First-principles data

According to r²SCAN, MgPt6In in P4/mmm has a states at Fermi level with spin-orbit coupling of 0.78 per eV per atom.